DFT results

| compound | space group | system | functional | result |
|---|---|---|---|---|
| BaMg2 | P63/mmc, no. 194 | neutral V_Ba center, at the Ba-rich extreme | r2SCAN | unrelaxed defect formation energy 1.72 eV |
| LaZnIn3 | I4mm, no. 107 | - | r2SCAN | Zn quadrupolar coupling constant CQ (absolute value) 0.938 MHz; highest nuclear quadrupole resonance frequency of zinc 0.282 MHz |